Calculated properties

When hexagonal CaAgP(10-10) on a cubic GaAs(111)A substrate, fit 2 is calculated with r2SCAN+rVV10, the shortest distance across is 2.40 Å.